hybrid DFT (HSE06) run on La₂C₃N₆ (R3̄c, No. 167) finished: theoretical band gap = 5.0 eV
r²SCAN+rVV10 run on KAmSe4 (P4/nbm) finished: vibrational contribution to the free energy at 50 K = 21 meV atom⁻¹, vibrational contribution to the free energy at 100 K = 15 meV atom⁻¹, vibrational contribution to the free energy at 200 K = -12 meV atom⁻¹, vibrational contribution to the free energy at 298 K = -50 meV atom⁻¹, vibrational contribution to the free energy at 600 K = -210 meV atom⁻¹, vibrational contribution to the free energy at 1000 K = -483 meV atom⁻¹